DFT results

film of AuCu3-type TmIn3(110) on cubic SiGe(110)
functional: r2SCAN+rVV10 with HSE06 band edges
remark: this method failed a lab check: a barrier's change between two metals on one substrate; 4f levels left out
n-type barrier height: 0.81 eV
p-type barrier height: 0.19 eV

film of body-centered tetragonal indium(101) on hexagonal molybdenum ditelluride (0001)
functional: r2SCAN+rVV10 with HSE06 band edges
remark: this method failed a lab check: a barrier's change between two metals on one substrate
n-type barrier height: 0.22 eV
p-type barrier height: 0.99 eV

amorphous Zr0.7Y0.3O1.85/germanium insulator-semiconductor interface
functional: r2SCAN with hybrid band edges
remark: a learned potential made the glass; this method failed its lab check
conduction band offset (Zr0.7Y0.3O1.85 minus Ge): 2.369 eV
valence band offset (barrier for holes from Ge into Zr0.7Y0.3O1.85): 2.79 eV

Be(0001) on LiYF4(112) (scheelite structure)
functional: r2SCAN+rVV10 with HSE06 band edges
n-type barrier height: 4.40 eV

film of fcc gold(110) on cubic SiGe(110)
functional: r2SCAN+rVV10 with HSE06 band edges
remark: this method failed a lab check: a barrier's change between two metals on one substrate
n-type barrier height: 0.762 eV
p-type barrier height: 0.246 eV

Hf3Ge2 in contact with CdZnTe2(001)
functional: r2SCAN with HSE06 band edges
remark: this method failed its lab check
n-type barrier height: 0.97 eV
p-type barrier height: 0.50 eV

film of trigonal silicon ditelluride (10-10) on hexagonal indium nitride (10-10)
functional: r2SCAN+rVV10 with HSE06 band edges
remark: this method failed a lab check: a barrier's change between two metals on one substrate
n-type barrier height: -1.00 eV
p-type barrier height: 1.68 eV

film of cubic vanadium nitride (100) on orthorhombic silver copper sulfide (010)
functional: r2SCAN+rVV10 with HSE06 band edges
remark: this method failed a lab check: a barrier's change between two metals on one substrate
n-type barrier height: 0.28 eV
p-type barrier height: 0.85 eV

film of monoclinic hafnium tritelluride (001) on rhombohedral cadmium chloride (0001)
functional: r2SCAN+rVV10 with HSE06 band edges
remark: this method failed a lab check: a barrier's change between two metals on one substrate
n-type barrier height: 1.18 eV
p-type barrier height: 3.69 eV

NiSi on GaP(110)
functional: r2SCAN with HSE06 band edges
remark: this method failed a lab check: a barrier's change between two contacts on one III–V crystal; this method failed a lab check: a barrier's change between two nitrides or other such compounds on Si or Ge
n-type barrier height: 1.19 eV
p-type barrier height: 1.04 eV

film of rock-salt protactinium nitride (110) on orthorhombic rhodium(III) oxide (001)
functional: r2SCAN+rVV10 with HSE06 band edges
remark: this method failed a lab check: a barrier's change between two metals on one substrate
n-type barrier height: 0.972 eV
p-type barrier height: 1.59 eV

Ag(001) on MgSiN2(100) (β-NaFeO2 structure)
functional: r2SCAN+rVV10 with HSE06 band edges
n-type barrier height: 3.38 eV

film of rhombohedral Bi4Se3(0001) on monoclinic lanthanum tantalate (001)
functional: r2SCAN+rVV10 with HSE06 band edges
remark: this method failed a lab check: a barrier's change between two metals on one substrate
n-type barrier height: 2.29 eV
p-type barrier height: 2.71 eV

Co on 3C-SiC(001)
functional: r2SCAN with HSE06 band edges
remark: this method failed its lab check
n-type barrier height: 0.45 eV
p-type barrier height: 1.77 eV
experiment: Co on SiC (3C): Schottky barrier for electrons 0.69 eV (n-type, as-deposited contact)

zirconium carbide in contact with beryllium telluride (001)
functional: r2SCAN with HSE06 band edges
remark: this method failed a lab check: a barrier's change between two contacts on one III–V crystal; this method failed a lab check: a barrier's change between two nitrides or other such compounds on Si or Ge
n-type barrier height: 1.73 eV
p-type barrier height: 0.675 eV

Si(110)/CoSi2(110) heterointerface with C atoms occupying Si sites, incorporated dose: 1.59x10^14 at/cm2
functional: DFT-r2SCAN
remark: another sort of site lies lower; a lone dopant may differ; an idealized interface; this method failed its lab check
electron SBH: 0.35 eV
hole Schottky barrier height: 0.43 eV